compound, space group, method, mean electron effective mass [m_e]
Np2ZrS6, C2/m, r²SCAN+rVV10, 19.00